tetragonal In₈Ag₄La (I4/mmm, no. 139) by r²SCAN → bulk modulus B 64 GPa
monoclinic TbKGeS₄ (P2₁, no. 4) by HSE (remark: 4f levels left out) → calculated direct gap Eg^dir 3.53 eV
orthorhombic Ag₂CoY₅ (Pbam, no. 55) by r²SCAN → volume per atom 26.0 Å³/atom
tetragonal Rh₂FeMgC (P4/mmm, no. 123) by r²SCAN → R(450 nm) 51 %, R(550 nm) 49 %, R(633 nm) 50 %, R(650 nm) 50 %
orthorhombic Ti₂BaO₅ (Pnma, no. 62), nitrogen dopant on an oxygen site, Wyckoff position 4c at (0.33, 0.25, 0.07), growth conditions giving the defect its lowest formation energy by r²SCAN with HSE06 band edges (remark: further charges may be stable) → ΔHf (EF = E_VBM + Eg/2) 2.09 eV
monoclinic Ga₂Te₂S (Cc, no. 9) by r²SCAN+rVV10 → mean Ga Bader volume 16.1 Å³, mean Te Bader volume 37.9 Å³, mean S Bader volume 28.7 Å³
monoclinic CdCu₂GeSe₃S (Cm, no. 8) by r²SCAN with spin–orbit coupling (remark: The undoped crystal's own electrons and holes change the coefficient by 10 μV/K or more up to 10¹⁹ per cm³ at 600 K and up to 10²⁰ at 900 K, and the second set's often at heavier doping and lower temperature too. Those values, of which some even have their sign reversed, hang on the gap, and on giving electrons and holes the same relaxation time. r2SCAN usually makes a gap too narrow. HSE06 gives these bands a gap of 0.97 eV) → largest principal value of the undoped σ/τ tensor at 300 K 0.0073 ×10¹⁸ per Ω m s, largest principal value of the undoped σ/τ tensor at 600 K 0.29 ×10¹⁸ per Ω m s, largest principal value of the undoped σ/τ tensor at 900 K 1.2 ×10¹⁸ per Ω m s, undoped electrical conductivity over relaxation time along the second principal axis at 300 K 0.0058 ×10¹⁸ per Ω m s, undoped electrical conductivity over relaxation time along the second principal axis at 600 K 0.24 ×10¹⁸ per Ω m s, undoped electrical conductivity over relaxation time along the second principal axis at 900 K 1.0 ×10¹⁸ per Ω m s
tetragonal Co₄LaGe₄ (I4/m, no. 87) by r²SCAN → La 5d projected DOS at the Fermi level (states/eV per La atom) 0.49, La 4f projected DOS at the Fermi level (states/eV per La atom) 0.14, Co 3d projected DOS at the Fermi level (states/eV per Co atom) 0.65, Ge 4s projected DOS at the Fermi level (states/eV per Ge atom) 0.067, Ge 4p projected DOS at the Fermi level (states/eV per Ge atom) 0.29